## Hg4SnPb3S4 (space group P3m1)
rev-vdW-DF2 results
cell volume V (12 atoms): 351.5 Å³

## LiSnB6 (space group Cmce, No. 64)
r2SCAN+rVV10 results
unit cell volume (Z = 8): 647.0 Å³
volume per atom: 10.11 Å³

## FeAl3 (space group P4/mmm, No. 123)
r2SCAN results
unit cell volume (Z = 1): 54.44 Å³

## Ba2InN (space group P2_1/m, No. 11)
r2SCAN+rVV10 results
cell volume: 461.6 Å³
number of formula units Z: 4

## IrCo2Al (space group Immm, No. 71)
MACE-MPA-0 (machine-learned potential) results
cell volume V (Z = 2): 99.94 Å³
volume per atom: 12.49 Å³

## AgAuGa4 (space group P4/mmm)
r2SCAN results
conventional cell volume: 114.5 Å³
number of formula units Z: 1

## Ba2Sr4N3H3 (space group C2/m, No. 12)
r2SCAN results
conventional cell volume: 496.3 Å³
number of atoms in the cell: 24

## Hf2TiN2 (space group R-3m, No. 166)
r2SCAN results
cell volume V (hexagonal axes, 15 atoms): 194.6 Å³

## ordered InP0.5As0.5 (space group Cm, No. 8)
PET-OMat-S (machine-learned potential) results
cell volume V (24 atoms): 672.3 Å³
volume per atom: 28.01 Å³

## Cs2SnCl4Br2 (space group I4/mmm, No. 139)
PET-MAD-S 1.6 (machine-learned potential) results
volume of the unit cell (18 atoms): 602.0 Å³

## VPd3Au2 (space group Cmmm)
r2SCAN results
unit cell volume: 374.4 Å³
number of formula units Z: 4

## Cs2MgZnP2 (space group P-4m2, No. 115)
r2SCAN results
volume of the conventional unit cell: 168.3 Å³
number of atoms in the cell: 6

## NbTiGe2Si2 (space group F222, No. 22)
PBE results
conventional cell volume (24 atoms): 369.0 Å³

## AgCu2Br4 (space group I-4, No. 82)
OFR2 results
volume of the unit cell: 359.1 Å³
number of formula units Z: 2
volume per atom: 25.65 Å³

## Sr2YScAu4Zn4 (space group C2/m, No. 12)
SOGGA11 results
cell volume (Z = 2): 570.3 Å³

## ordered Ta0.5Nb0.5N (space group Imm2, No. 44)
PET-MAD-S 1.6 (machine-learned potential) results
volume of the unit cell (8 atoms): 86.52 Å³